DFT results

When AlGaTe3 (Cmc21) is calculated with PET-OMat-S+D3(BJ) (machine-learned potential) (remark: without LO-TO splitting), the top optical phonon is 288 cm-1.
We ran PBEsol on Ti2ZnN MAX phase (+1% biaxial strain in the (0001) plane) and found that its density of states within about 0.2 eV of the Fermi level is 0.493 states/eV per atom, its energy relative to the unstrained cell is 2.366 meV/atom and its mean in-plane stress, positive in tension is 3.345 GPa.
We ran r2SCAN on antiperovskite Dy3InN and found that its highest phonon frequency is 461 cm-1, its mean phonon frequency is 167 cm-1, its Debye temperature of the mean phonon frequency is 321 K, its widest phonon gap is 172 cm-1, its zero point energy is 31.1 meV/atom and its isochoric specific heat at 298 K is 0.188 J/(g K).
When HfTiNb2C4 (P2/m) is calculated with r2SCAN, the calculated band gap with spin-orbit coupling is 0.00 eV.
We ran r2SCAN on Ag2TaV2S6 (P-1) and found that its calculated least direct gap is 0.53 eV and its calculated band gap with spin-orbit coupling is 0.40 eV.
When a-Si:H (33 at.% H, mass density 1.901 g cm⁻³) is calculated with r²SCAN with HSE06's shift (remark: a learned potential made the glass; this method failed a lab check: refractive index), the refractive index at 633 nm is 3.353.
When amorphous Ge34As30Te22Se14 is calculated with r²SCAN+rVV10 (remark: a learned potential made the glass), the harmonic heat capacity (500 K) is 0.284 J/(g K) and the harmonic heat capacity (600 K) is 0.286 J/(g K).
When NdCuS2 (P21/c) is calculated with HSE06 (remark: 4f levels left out), the calculated band gap is 2.06 eV.
When Cl on O's site next to Cl on O's site in β-Ga2O3 (C2/m) is calculated with HSE06, the binding energy (positive if they attract) (Cl_O(+1) + Cl_O(+1) → Cl_O–Cl_O(+2)) is -0.33 eV.
We ran r²SCAN+SOC on electrons in K2Sn(NH2)6 (R-3) and found that its Seebeck coefficient at 900 K (doping 1e+18 per cm³) is -535 μV/K, its Seebeck coefficient at 900 K (doping 1e+19 per cm³) is -339 μV/K and its Seebeck coefficient at 900 K (doping 1e+20 per cm³) is -157 μV/K.
When the Cd(0001)–Ga-terminated Ti2GaC(0001) interface is calculated with r²SCAN+rVV10, the work of separation is 1.54 J/m², the work of adhesion (at most twice the metal's surface energy) is 0.92 J/m², the contact angle is 0 degrees and the spacing is 2.44 Å.
When Mg3AsN (P4/mbm) is calculated with r2SCAN, the electronic permittivity is 8.57, the ionic permittivity is 20.7, the refractive index is 2.93, the birefringence is 0.011, the reflectance below the gap is 0.241 and the electronic polarisability is 12.7 Å³ per formula unit.
When a (011)-oriented surface of NbV2B4 (Immm) (terminated by half a layer of Nb over V) is calculated with r2SCAN, the surface energy is 4.05 J/m2.
When BaCa4Pd2 (Ima2) is calculated with r2SCAN, the mean Bader basin volume (Ba) is 39.4 Å³, the mean Bader basin volume (Ca) is 25.0 Å³ and the mean Bader basin volume (Pd) is 50.9 Å³.
We ran r²SCAN+rVV10 with HSE06 band edges on a P atom occupying a S lattice site (PS) in 1T-zirconium disulfide (in the growth that favours it most) and found that its formation energy with Fermi level at valence band top (charge +3) is -0.52 eV, its formation energy with Fermi level at valence band top (charge +2) is 1.10 eV, its formation energy with Fermi level at valence band top (charge +1) is 1.59 eV, its formation energy with Fermi level at valence band top (charge 0) is 2.00 eV and its formation energy with Fermi level at valence band top (charge -1) is 2.53 eV.
When IrPdSi (F-43m) is calculated with PBEsol, the lowest optical phonon at the zone centre (negative if imaginary) is 209.7 cm⁻¹, the electron-phonon coupling constant λ is 0.165 and the electrons' mean free path at 300 K is 28.29 nm.
When BaPdAuGa2 (P4/nmm) is calculated with r2SCAN, the interband ε2 (3 eV) is 5.6 and the interband ε2 (5 eV) is 5.1.
When CaAs2P (P-1) is calculated with r²SCAN+rVV10, the energy above competing phases is 25 meV/atom, the cohesive energy is 3.66 eV/atom and the states at Fermi level is 0.01 per eV per atom.
We ran r2SCAN on Sc9HfAl2 (P4/mmm) and found that its bulk modulus is 65 GPa.
We ran vdW-DF3-opt2 on Hf2MoAu (P4/mmm) and found that its lowest optical phonon at the zone centre (negative if imaginary) is 83.10 cm⁻¹.
When spinel MnSc2S4 is calculated with r²SCAN shifted to the HSE06 gap, the refractive index at long wavelengths is 2.50, the electronic permittivity is 6.24, the refractive index at 589 nm is 2.69, the onset of direct absorption at 1 per μm is 2.89 eV, the calculated onset above band gap is 0.54 eV and the onset of direct absorption at 10 per μm is 3.45 eV.
We ran GAM on C10H12Cl2AgN4O2 (P-1) (remark: doubtful: a missing or small moment may come from starting with too little spin, or none) and found that its density of states within about 0.4 eV of the Fermi level is 0.088 states/eV per atom.
We ran r2SCAN on SnNbS2 (P63/mmc) and found that its states at the Fermi level is 0.28 per eV per atom.
We ran r2SCAN on BaAg2SiSeS3 (Cm) and found that its highest phonon frequency is 538 cm-1, its highest longitudinal phonon frequency at gamma is 538 cm-1, its mean phonon frequency is 180 cm-1, its Debye temperature of the mean phonon frequency is 344 K, its widest phonon gap is 99 cm-1 and its zero point energy is 33.4 meV/atom.